Calculations on copper zinc silicide (Cu2ZnSi2) (space group C2/m, no. 12) (-1% biaxial strain in the (001) plane) with HSE06 yield an electronic density of states near the Fermi level (within about 0.2 eV) of 0.225 states/eV per atom and a mean in-plane stress σ∥ (positive = tensile) of -1.729 GPa.
With r2SCAN, we obtain for NbV2Mo2 intermetallic (space group R-3m, no. 166) a niobium 4d occupation number per atom of 4.3, a mean energy of the filled niobium 4d states measured from the Fermi level of -2.27 eV, a vanadium 3d occupation number per atom of 3.8, a mean energy of the filled vanadium 3d states measured from the Fermi level of -1.44 eV, a molybdenum 4d occupation number per atom of 5.4 and a mean energy of the filled molybdenum 4d states measured from the Fermi level of -2.17 eV.
Calculations on fischesserite Ag3AuSe2 with r2SCAN (remark: without LO-TO splitting) yield a highest Γ-point phonon frequency of 212 cm^-1.
With PBEsol, we obtain for NiIn4Ag intermetallic (space group P4/mmm, no. 123) (+1.5% biaxial strain in the (001) plane) an electronic density of states near the Fermi level (within about 0.2 eV) of 0.415 states/eV per atom, an energy difference ΔE with respect to the unstrained lattice of 2.981 meV/atom and a mean in-plane stress σ∥ (positive = tensile) of 1.719 GPa.
Calculations on Ni6AuZn2 intermetallic (space group C2/m, no. 12) with r2SCAN + SOC yield an anisotropy field of 3.9 T, a κ (magnetic hardness) of 2.66 and a spin magnetization of 0.28 T.
Calculations on lead copper chloride (Pb5Cu2Cl12) (space group C2/m, no. 12) with r2SCAN+rVV10 yield a mean Pb Bader volume of 24.4 Å³, a mean Cu Bader volume of 13.2 Å³ and a mean Cl Bader volume of 30.0 Å³.
Calculations on MgAl3GeN5 (space group C222_1, no. 20) with r2SCAN yield a G-modulus of 114 GPa and a tensile modulus of 286 GPa.
Calculations on a Pb0.5Ba0.5TiO3/SrTi0.5Zr0.5O3 heterostructure, coherently strained to (001)-oriented SrTi0.5Zr0.5O3 with a dielectric-dependent hybrid + SOC yield a barrier height for holes going from Pb0.5Ba0.5TiO3 to SrTi0.5Zr0.5O3 of 1.052 eV, a calculated bandgap of Pb0.5Ba0.5TiO3 of 2.604 eV and a calculated bandgap of SrTi0.5Zr0.5O3 of 4.598 eV.
With r2SCAN+rVV10, we obtain for lithium mercury iodide (LiHgI3) (space group Cmc2_1, no. 36) a calculated minimum vertical gap between the valence and conduction bands of 2.12 eV and a calculated Eg^SOC of 1.82 eV.
With r2SCAN+rVV10, we obtain for C11H17ClPd (space group P-1, no. 2) an electron m* at 9° relative to [111] of 4.7 m_0, an electron m* at 13° relative to [1−10] of 6.4 m_0 and an electron m* at 20° relative to [11−1] of 28 m_0.
With r2SCAN+rVV10, we obtain for NaLi2AsI6 (space group R3, no. 146) a density-of-states mass of conduction electrons of 9.7 m_0, an effective DOS Nc (T = 300 K) of 7.6e+20 cm^-3, an energy distance from the lowest conduction band to the next of 0.00 eV, a valence-band hole effective mass of 2.2 m_0, a density-of-states mass md* for holes of 5.6 m_0 and an effective density of states at the valence band edge at room temperature of 3.3e+20 cm^-3.
Calculations on tin tantalum carbide (Sn3TaC) (space group Pm-3m, no. 221) with r2SCAN yield a lowest optical-branch frequency at the BZ center (negative for an imaginary mode) of -51.65 cm^-1.
Calculations on Sb substituting for Te (next to 1 Cd and 5 Pb) in Pb5CdSe3Te3 (space group P1) (1 in 6) with PET-OMAD-S (machine-learned potential) yield a substitution energy of 1.07 eV.
Calculations on C10H14AuF3N5O2P (space group P-1, no. 2) with r2SCAN+rVV10 yield a mean net atomic charge of Au from Bader analysis of 0.10 e, a mean net atomic charge of C from Bader analysis of 0.64 e, a mean net atomic charge of P from Bader analysis of 2.09 e, a mean net atomic charge of O from Bader analysis of -1.27 e, a mean net atomic charge of N from Bader analysis of -1.31 e and a mean net atomic charge of H from Bader analysis of 0.18 e.
With PBEsol, we obtain for ZrSi2C3 (space group Imm2, no. 44) (-3.6% biaxial strain in the (100) plane) (remark: doubtful: the gap is so narrow that the bands may be crossed or inverted) a calculated minimum direct energy gap of 0.031 eV.
With HSE06, we obtain for KCu2AsS3 (space group P-1, no. 2) a calculated minimum vertical gap between the valence and conduction bands of 2.20 eV and a calculated Eg^SOC of 2.15 eV.
With LDA (VWN), we obtain for zirconium nickel silicide (ZrNi2Si2) (space group I4/mmm, no. 139) (at 7.5 GPa) an electronic density of states near the Fermi level (within about 0.2 eV) of 0.583 states/eV per atom.
With r2SCAN, we obtain for inverse spinel nickel thioindate (space group Imma, no. 74) a ⟨μ_spin(Ni)⟩ including induced moments of 1.91 μB.
With r2SCAN, we obtain for antiperovskite Ti3TlN a bulk modulus of 153 GPa.
With LDA, we obtain for Ga(Pt) in L12 Pt3Ag (16.7% Ga) an electronic density of states near the Fermi level (within about 0.4 eV) of 0.544 states/eV per atom.
With r2SCAN+rVV10, we obtain for the (010) surface of Sn2SiGe2 (space group C2/m) (7.6 Å film) (remark: doubtful: it includes the strain energy of another functional's geometry) an E_surf of 0.70 J/m^2.
With r2SCAN, we obtain for SrMnNiP2 (space group I-4m2) a ΔEf of -0.90 eV/atom.
Calculations on Cs3Rb2AuBi2 intermetallic (space group R-3m, no. 166) with HISS yield a calculated band gap of 1.17 eV.
With r2SCAN shifted to the HSE06 gap, we obtain for aluminum neptunium oxide (AlNpO3) (space group R-3c, no. 167) a refractive index extrapolated to infinite wavelength of 2.13, an electronic part of the relative permittivity (εel) of 4.54, an index of refraction at 589 nm of 2.20, a static electronic birefringence of 0.015, a Δn(589 nm) of 0.024 and an Abbe number Vd of 15.
With r2SCAN, we obtain for BaAgAu2Ga intermetallic (space group I-4m2, no. 119) a CIELAB lightness L* of 83, a color coordinate a* of -1, a b* (CIELAB color) of 7 and a CIE 1976 a,b chroma of 7.
Calculations on SrSiB2O6 (space group P2_12_12_1, no. 19) with r2SCAN yield a D_calc of 3.52 g/cm^3 and an E_coh of 6.51 eV/atom.
Calculations on sodium lithium thallium fluoride (NaLiTlF5) (space group C2/c, no. 15) with r2SCAN yield a conduction-band effective mass at 4° from the c axis of 0.78 m_0, an effective mass of conduction electrons along a direction inclined 4° to the reciprocal lattice vector a* of 0.86 m_0 and a conduction-band effective mass along b of 0.94 m_0.
Calculations on the cubic PbS(111)/hexagonal CdS(0001)A heterojunction with r2SCAN+rVV10 with HSE06 band edges yield a barrier height for holes going from PbS to CdS of 1.63 eV.
With r2SCAN+rVV10, we obtain for KPuTeSe (space group R3m, no. 160) a Pu atomic magnetic moment μ(Pu) of 4.86 μB, a Te atomic magnetic moment μ(Te) of -0.08 μB and a Se atomic magnetic moment μ(Se) of -0.07 μB.
With r2SCAN, we obtain for the (001) surface of calcium iridium germanide (CaIrGe3) (space group I4mm, no. 107) (outermost layer a half-occupied layer of Ca, subsurface Ge and, on the other side, outermost layer a half-occupied layer of Ca, subsurface Ir) a mean specific surface energy of 1.35 J/m^2 and a mean tensile surface stress τ (in-plane average) of 0.7 N/m.
Calculations on mobile electrons in Tl2SiSe3 (space group P-1, no. 2) with r2SCAN + SOC yield a S (600 K, doping 1e+18 cm⁻³) of -668 μV/K, a S (600 K, doping 1e+19 cm⁻³) of -470 μV/K, a S (600 K, doping 1e+20 cm⁻³) of -277 μV/K and a S (600 K, doping 1e+21 cm⁻³) of -101 μV/K.
With r2SCAN, we obtain for francium rhenium fluoride (FrReF6) (space group R-3m, no. 166) an effective mass of electrons of 15.00 m_0.